Calculated properties

| formula | space group | method | result |
|---|---|---|---|
| Ba3InS4Cl | I4/mcm, No. 140 | r²SCAN+rVV10 | hole eff. mass (ab plane) 2.1 m_e; hole effective mass along [001] 0.65 m_e |
| Ca2LaPaS6 | R3 | r²SCAN+rVV10 | hole eff. mass (ab plane) 3.9 m_e; hole effective mass along [001] 3.9 m_e |
| RbMgVI6 | C2, No. 5 | r²SCAN+U+rVV10 | effective hole mass along a direction tilted 4° from the normal to the b–c plane 1.1 m_e; hole effective mass along b 5.2 m_e; hole band mass in a direction inclined at 4° to [001] 9.3 m_e |
| LaHfTaO6 | P-31c, No. 163 | DFT (r2SCAN) | hole eff. mass (ab plane) 2.8 m_e; hole effective mass along [001] 1.8 m_e |
| Na2NbSe3 | P-1, No. 2 | DFT (r2SCAN) | mh* at 7° from [01−1] 1.8 m_e; mh* at 13° from [111] 4.5 m_e; mh* at 23° from [1−1−1] 5.7 m_e |
| C3H9In | R-3 | r²SCAN+rVV10 | hole eff. mass (ab plane) 5.9 m_e; hole effective mass along [001] 48 m_e |
| LiCdNbO4 | Cmcm, No. 63 | DFT (r2SCAN) | effective hole mass parallel to a 1.6 m_e; hole effective mass along [001] 2.1 m_e; hole effective mass along b 2.5 m_e |
| TlS2IO8 | C2/m, No. 12 | DFT (r2SCAN) | hole effective mass along b 2.2 m_e; hole band mass in a direction inclined at 3° to [001] 6.9 m_e |
| C10H20F2N2O2Si2 | P2_1/c, No. 14 | r²SCAN+rVV10 | hole band mass in a direction inclined at 7° to [001] 3.9 m_e; effective hole mass along a direction tilted 7° from the normal to the b–c plane 6.3 m_e; hole effective mass along b 6.7 m_e |
| Na2Cd3(P2O7)2 | P-1, No. 2 | DFT (r2SCAN) | hole effective mass at 24° from the a axis 4.8 m_e; mh* at 18° from [10−1] 6.0 m_e |
| BaGeSiS4 | P2_1/m, No. 11 | r²SCAN+rVV10 | hole effective mass along b 0.57 m_e; hole effective mass mh* at 33° from the (001) normal 2.5 m_e; hole effective mass at 33° from the a axis 28 m_e |
| AcMgON | Pca2_1, No. 29 | DFT (r2SCAN) | hole effective mass along [001] 0.32 m_e; effective hole mass parallel to a 3.0 m_e; hole effective mass along b 10 m_e |